Compound & Space group & Functional & Remark & Result \\
\hline
Sr$_2$HfTaO$_6$ & I4/m, No. 87 & PBEsol & - & unit cell volume (20 atoms) 262.3 Å³ \\
Cu2BeGeTe4 & I-4 & HSE06+D3 & - & volume of the conventional unit cell (Z = 2) 390.4 Å³ \\
La$_2$FeO$_4$ & Fmmm, No. 69 & PBEsol & doubtful: it relaxed to a cell whose proportions differ from the given one's by over 8% & conventional cell volume 363.4 Å³; number of atoms in the cell 28; volume per atom 12.98 Å³ \\
NiRhCu$_6$ & Amm2, No. 38 & r2SCAN & - & unit-cell volume (16 atoms) 187.0 Å³ \\
PbZrO$_3$ & Amm2, No. 38 & r2SCAN & - & conventional cell volume (Z = 2) 146.7 Å³; volume per atom 14.67 Å³ \\
VAuNi$_4$ & F-43m, No. 216 & PBEsol & - & volume of the unit cell (Z = 4) 282.5 Å³; volume per atom 11.77 Å³ \\
NiCrO2 & R-3m & r2SCAN+U & - & cell volume V (hexagonal axes, 12 atoms) 130.7 Å³ \\
PdCo$_2$PtSn$_2$ & P3m1, No. 156 & LDA & doubtful & conventional cell volume 88.55 Å³; number of formula units Z 1 \\
MgPb$_4$Se$_5$ & R3m, No. 160 & rev-vdW-DF2 & doubtful: the cell isn't fully relaxed & unit cell volume (hexagonal axes) 1101 Å³; number of formula units Z 3; volume per atom 36.71 Å³ \\
Ga$_2$AlSb$_3$ & Cm, No. 8 & MACE-MPA-0 (machine-learned potential) & - & volume of the unit cell (24 atoms) 714.9 Å³; volume per atom 29.79 Å³ \\
Hf$_2$Ni$_4$ZnAl & P-3m1, No. 164 & PBEsol & - & unit-cell volume 111.5 Å³; number of atoms in the cell 8; volume per atom 13.94 Å³ \\
YB2C2 & P4/mbm & PET-MAD-S 1.6 (machine-learned potential) & - & unit-cell volume (10 atoms) 103.9 Å³ \\
Ho$_3$Ni$_2$B$_3$C$_3$ & P6$_3$/m, No. 176 & PBE & - & unit cell volume (Z = 2) 286.4 Å³ \\
La$_3$LuO$_4$Bi$_4$S$_8$ & I4mm, No. 107 & rev-vdW-DF2 & - & unit cell volume 896.6 Å³; number of formula units Z 2 \\
LaScNb$_2$O$_8$ & Cm, No. 8 & SevenNet-l3i5 (machine-learned potential) & - & unit cell volume 339.0 Å³; number of formula units Z 2 \\
YPt$_2$Sn$_2$ & P-3m1, No. 164 & r2SCAN & - & conventional cell volume (5 atoms) 113.4 Å³ \\
ZrSe$_2$S & P2$_1$/m, No. 11 & HSE06+D3 & - & unit cell volume 170.5 Å³; number of formula units Z 2; volume per atom 21.31 Å³ \\
CsLiTlBr$_3$ & P2$_1$/m, No. 11 & r2SCAN+rVV10 & - & conventional cell volume 460.4 Å³; number of atoms in the cell 12 \\
YAuAg & I4mm, No. 107 & r2SCAN & - & unit-cell volume 126.0 Å³; number of atoms in the cell 6 \\
NbS$_2$Cl$_2$ & Cc, No. 9 & r2SCAN+rVV10 & - & volume of the conventional unit cell 904.4 Å³; number of formula units Z 8 \\
Ca$_3$Mn$_2$N$_4$ & Pnna, No. 52 & r2SCAN & - & unit cell volume (36 atoms) 490.7 Å³ \\
Mg$_{10}$Ag$_{12}$CdPb & C2/m, No. 12 & r2SCAN & - & unit cell volume 888.4 Å³; number of formula units Z 2 \\
Mg$_2$Ti$_3$Pd$_{23}$ & R-3m, No. 166 & r2SCAN & - & volume of the unit cell (hexagonal axes, Z = 3) 1253 Å³; volume per atom 14.92 Å³ \\
Y2Sc4AlN7 & Imm2 & PET-OMAD-S (machine-learned potential) & - & unit-cell volume 329.1 Å³; number of formula units Z 2; volume per atom 11.75 Å³ \\